At the r2SCAN level, PdBi2 in contact with Si (111) shows an interface energy of 0.44 J/m². According to HSE06, the (001) surface of BaUTiO6 (P21/c, #14) (terminated by O over O and U, from the bulk band edges) has a surface ionization energy of 6.77 eV.